formula; symmetry; theory; wavelength of the dip in reflectivity [nm]; reflectance at the dip [%]
CuSbTe; P213; r2SCAN; 630; 55
ZnAuNi; Cm; r2SCAN; 480; 53
OsRuAcSi2; I-4m2; r2SCAN; 400; 35
Al6ZnPdBa2; R-3m; r2SCAN; 700; 52
Fe3Co5; Im-3m; r2SCAN; 580; 50
AlMgSr3; Cmcm; r2SCAN; 580; 49
InNbTiC; P-6m2; r2SCAN; 620; 46
AlGa3Ca3; C2/m; r2SCAN; 460; 51